Simulation summary

compound  space group  method  unit-cell volume [Å³]  number of atoms in the cell
Ce3AlN  Pm-3m, No. 221  DFT-PBEsol  110.2  5